r2SCAN run on trigonal AgIrTeO₆ in P-31c, no. 163, for T = 300 K finished: median velocity of phonons carrying heat along the best-conducting direction = 2.0 km s⁻¹, κ-weighted median phonon lifetime for transport along the most conductive direction = 13 ps
r2SCAN run on tetragonal europium hydride bromide in P4/nmm, no. 129, for T = 300 K finished: median velocity of phonons carrying heat along the best-conducting direction = 1.3 km s⁻¹, κ-weighted median phonon lifetime for transport along the most conductive direction = 7.5 ps
r2SCAN+rVV10 run on rhombohedral CaSb₂Te₄ in R-3m, no. 166, for T = 300 K finished: median heat-carrier speed in the least thermally conductive direction = 0.86 km s⁻¹, median relaxation time τ of the heat carriers in the most thermally resistive direction = 35 ps
r2SCAN+U run on monoclinic Ba₂FeAs₂O₆ in C2/m, no. 12, for T = 300 K finished: median velocity of phonons carrying heat along the best-conducting direction = 2.0 km s⁻¹, κ-weighted median phonon lifetime for transport along the most conductive direction = 4.6 ps
r2SCAN run on monoclinic silver metaantimonate in C2/m, no. 12, for T = 300 K finished: median velocity of phonons carrying heat along the best-conducting direction = 2.1 km s⁻¹, κ-weighted median phonon lifetime for transport along the most conductive direction = 4.0 ps
r2SCAN+rVV10 run on monoclinic CsAuPSeS₂ in C2/m, no. 12, for T = 300 K finished: median velocity of phonons carrying heat along the best-conducting direction = 1.3 km s⁻¹, κ-weighted median phonon lifetime for transport along the most conductive direction = 12 ps
r2SCAN run on orthorhombic DyAsSe in Pnma, no. 62, for T = 300 K finished: median heat-carrier speed in the least thermally conductive direction = 1.6 km s⁻¹, median relaxation time τ of the heat carriers in the most thermally resistive direction = 12 ps
r2SCAN run on tetragonal V₈N in P4₂/mnm, no. 136, for T = 300 K finished: median velocity of phonons carrying heat along the best-conducting direction = 2.0 km s⁻¹, κ-weighted median phonon lifetime for transport along the most conductive direction = 21 ps
r2SCAN+rVV10 run on hexagonal bismuth tellurium chloride in P6₃mc, no. 186, for T = 300 K finished: median velocity of phonons carrying heat along the best-conducting direction = 1.1 km s⁻¹, κ-weighted median phonon lifetime for transport along the most conductive direction = 17 ps
r2SCAN run on monoclinic Ba₃P₃N₇ in P2/c, no. 13, for T = 300 K finished: median heat-carrier speed in the least thermally conductive direction = 1.9 km s⁻¹, median relaxation time τ of the heat carriers in the most thermally resistive direction = 32 ps
r2SCAN run on Ba2RuO2Se2 in C2/m, at 600 K finished: median heat-carrier speed in the least thermally conductive direction = 1.4 km s⁻¹, median relaxation time τ of the heat carriers in the most thermally resistive direction = 16 ps
r2SCAN+U run on orthorhombic CsVOF₃ in Pbam, no. 55, for T = 300 K finished: median velocity of phonons carrying heat along the best-conducting direction = 2.0 km s⁻¹
r2SCAN+rVV10 run on monoclinic ordered Sc₂Te₂.₅S₀.₅ in C2/m, no. 12, for T = 600 K finished: median heat-carrier speed in the least thermally conductive direction = 1.4 km s⁻¹, median relaxation time τ of the heat carriers in the most thermally resistive direction = 12 ps
r2SCAN run on CaRh2O4 in Pnma, at 600 K finished: median heat-carrier speed in the least thermally conductive direction = 2.5 km s⁻¹, median relaxation time τ of the heat carriers in the most thermally resistive direction = 4.4 ps
r2SCAN+rVV10 run on Sr2Ca2BiSbO in I4mm, at 600 K finished: median heat-carrier speed in the least thermally conductive direction = 2.1 km s⁻¹, median relaxation time τ of the heat carriers in the most thermally resistive direction = 21 ps
r2SCAN+rVV10 run on orthorhombic niobium oxide trifluoride in Cmcm, no. 63, for T = 300 K finished: median heat-carrier speed in the least thermally conductive direction = 1.6 km s⁻¹, median relaxation time τ of the heat carriers in the most thermally resistive direction = 3.2 ps
r2SCAN run on monoclinic Zr(C₂O₄)(OH)₂ in C2/c, no. 15, for T = 300 K finished: v_median of heat-carrying phonons = 3.1 km s⁻¹
r2SCAN+U run on rhombohedral Sr₃FeScO₆ in R-3c, no. 167, for T = 300 K finished: median heat-carrier speed in the least thermally conductive direction = 2.6 km s⁻¹, median relaxation time τ of the heat carriers in the most thermally resistive direction = 8.7 ps
r2SCAN run on Yb2O2(CN2) in P-3m1, at 300 K finished: median velocity of phonons carrying heat along the best-conducting direction = 2.0 km s⁻¹, κ-weighted median phonon lifetime for transport along the most conductive direction = 10 ps
r2SCAN run on MgCN2 in P63/mmc, at 300 K finished: v_median of heat-carrying phonons = 4.5 km s⁻¹
r2SCAN run on orthorhombic LaCrSe₃ in Pnma, no. 62, for T = 300 K finished: median heat-carrier speed in the least thermally conductive direction = 1.9 km s⁻¹, median relaxation time τ of the heat carriers in the most thermally resistive direction = 12 ps
r2SCAN run on α-quartz germanium oxide in P3₁21, no. 152, for T = 300 K finished: median heat-carrier speed in the least thermally conductive direction = 1.8 km s⁻¹, median relaxation time τ of the heat carriers in the most thermally resistive direction = 12 ps
r2SCAN+rVV10 run on monoclinic Hf₂TeS₆ in C2/m, no. 12, for T = 300 K finished: median heat-carrier speed in the least thermally conductive direction = 1.7 km s⁻¹, median relaxation time τ of the heat carriers in the most thermally resistive direction = 38 ps
r2SCAN+rVV10 run on VWSe2S2 in P-6m2, at 300 K finished: median velocity of phonons carrying heat along the best-conducting direction = 2.4 km s⁻¹, κ-weighted median phonon lifetime for transport along the most conductive direction = 47 ps
r2SCAN+U+rVV10 run on rhombohedral chromic iodide, for T = 600 K finished: median velocity of phonons carrying heat along the best-conducting direction = 1.2 km s⁻¹, κ-weighted median phonon lifetime for transport along the most conductive direction = 7.2 ps
r2SCAN run on monoclinic PbGe(PO₄)₂ in C2/c, no. 15, for T = 300 K finished: median heat-carrier speed in the least thermally conductive direction = 1.5 km s⁻¹, median relaxation time τ of the heat carriers in the most thermally resistive direction = 2.6 ps
r2SCAN+rVV10 run on triclinic YPSe₃S in P-1, no. 2, for T = 300 K finished: median heat-carrier speed in the least thermally conductive direction = 1.1 km s⁻¹, median relaxation time τ of the heat carriers in the most thermally resistive direction = 29 ps
r2SCAN run on SrPt2O6 in P-31m, at 300 K finished: median heat-carrier speed in the least thermally conductive direction = 1.2 km s⁻¹, median relaxation time τ of the heat carriers in the most thermally resistive direction = 16 ps
r2SCAN+rVV10 run on Nb3SBr7 in P3m1, at 300 K finished: median heat-carrier speed in the least thermally conductive direction = 1.4 km s⁻¹, median relaxation time τ of the heat carriers in the most thermally resistive direction = 37 ps